Simulation summary

## Ti<sub>4</sub>CaSe<sub>8</sub> (R-3m)
r²SCAN results
avg. Bader charge (Ca): 1.51 e
avg. Bader charge (Ti): 1.68 e
avg. Bader charge (Se): -1.03 e